Q: What does PBE+D3(BJ) give for beta-GaSe (space group P63/mmc)?
A: The unit cell volume is 196.2 Å³, the number of atoms in the cell is 8 and the volume per atom is 24.53 Å³.

Q: What does r²SCAN+rVV10 give for perovskite ZrBaS3 (space group Pnma)?
A: The unit cell volume is 497.2 Å³ and the number of atoms in the cell is 20.

Q: What does DFT-PBEsol give for SnS (space group P4/nmm)?
A: The unit cell volume (Z = 2) is 94.67 Å³.

Task: estimate the vdW-DF-cx result for CrBr3 (space group R-3).
Answer: unit cell volume (hexagonal axes, Z = 6) 629.0 Å³ and volume per atom 26.21 Å³

Task: estimate the MACE-MPA-0+D3(BJ) (machine-learned potential) result for Ti2PbSrO6 (space group P4/mmm).
Answer: unit cell volume 121.6 Å³, number of formula units Z 1 and volume per atom 12.16 Å³

Task: estimate the PET-OMat-S (machine-learned potential) result for AlPt2Mg (space group I4/mmm).
Answer: unit cell volume (Z = 2) 121.1 Å³

Q: What does DFT-PBEsol give for AgCd5 (space group P4/mmm)?
A: The unit cell volume is 119.4 Å³, the number of formula units Z is 1 and the volume per atom is 19.90 Å³.

Q: What does HSE06+D3(BJ) give for CTe2 (space group Pa-3)?
A: The unit cell volume (Z = 4) is 392.8 Å³.

Q: What does DFT-PBEsol give for Ti2SrCaO6 (space group P4/mmm)?
A: The unit cell volume is 116.2 Å³ and the number of formula units Z is 1.

Q: What does HSE06+D3(BJ) give for Pt2NbS3Se3 (space group Cm)?
A: The unit cell volume (Z = 2) is 347.6 Å³.

Task: estimate the DFT-r2SCAN result for AlCuCs4Te4 (space group I222).
Answer: unit cell volume (20 atoms) 858.8 Å³

Q: What does N12 give for Zn3CdMg2O6 (space group P3m1)?
A: The unit cell volume (12 atoms) is 119.6 Å³.

Task: estimate the DFT-r2SCAN result for Ba3Sr3Se2Te4 (space group C2).
Answer: unit cell volume 926.7 Å³ and number of atoms in the cell 24

Q: What does vdW-DF3-opt1 give for TlTa3 (space group P4/mmm)?
A: The unit cell volume (Z = 1) is 74.92 Å³ and the volume per atom is 18.73 Å³.

Q: What does r²SCAN+D3(BJ) give for GaInN2 (space group C2/m)?
A: The unit cell volume is 86.94 Å³, the number of formula units Z is 2 and the volume per atom is 10.87 Å³.

Task: estimate the r²SCAN+rVV10 result for C10H10N4O6 (space group Fdd2).
Answer: unit cell volume 2213 Å³ and number of formula units Z 8

Q: What does AM05 give for AlGa3PAs3 (space group Cm)?
A: The unit cell volume is 359.6 Å³ and the number of formula units Z is 2.

Task: estimate the r²SCAN+rVV10 result for Mn2Pd6Cu (space group P42/mnm).
Answer: unit cell volume (18 atoms) 257.2 Å³

Q: What does DFT-r2SCAN give for Zr4C3O (space group R-3m)?
A: The unit cell volume (hexagonal axes, Z = 3) is 310.1 Å³ and the volume per atom is 12.92 Å³.

Q: What does DFT (LDA) give for Lu2SrS2H4 (space group I4/mmm)?
A: The unit cell volume is 246.7 Å³ and the number of formula units Z is 2.

Task: estimate the DFT-HSE06 result for AlIn7Sb8 (space group F-43m).
Answer: unit cell volume (64 atoms) 2191 Å³ and volume per atom 34.24 Å³

Task: estimate the r²SCAN+D4 result for cubic CaF2.
Answer: unit cell volume 160.0 Å³ and number of atoms in the cell 12

Task: estimate the DFT-r2SCAN result for BIBO (BiB3O6).
Answer: unit cell volume 227.0 Å³ and number of formula units Z 2

Q: What does DFT-PBEsol give for Pb3Ge2S3Se2 (space group R3m)?
A: The unit cell volume (hexagonal axes) is 720.6 Å³ and the number of formula units Z is 3.

Q: What does r²SCAN+D3(BJ) give for demicheleite-(I) (BiSI) (space group Pnma)?
A: The unit cell volume (12 atoms) is 373.1 Å³.

Q: What does DFT-PBEsol give for In3AlAs3Bi (space group Amm2)?
A: The unit cell volume is 463.6 Å³ and the number of formula units Z is 2.

Q: What does DFT-r2SCAN give for NbLaO (space group Pmmn)?
A: The unit cell volume (Z = 26) is 1369 Å³.

Q: What does DFT-r2SCAN give for HgS (space group P3m1)?
A: The unit cell volume is 416.9 Å³, the number of atoms in the cell is 16 and the volume per atom is 26.06 Å³.

Task: estimate the DFT-PBE result for Ti3GeO8 (space group Pm).
Answer: unit cell volume (12 atoms) 194.3 Å³ and volume per atom 16.19 Å³

Task: estimate the DFT-r2SCAN result for Fe3Mn (space group Pm-3m).
Answer: unit cell volume (Z = 1) 51.19 Å³ and volume per atom 12.80 Å³

Q: What does vdW-DF-cx give for Zr6PdIn (space group Pm-3)?
A: The unit cell volume (Z = 1) is 166.4 Å³.

Q: What does r²SCAN+rVV10 give for Mn3TeS8 (space group R-3m)?
A: The unit cell volume (hexagonal axes) is 717.8 Å³ and the number of formula units Z is 3.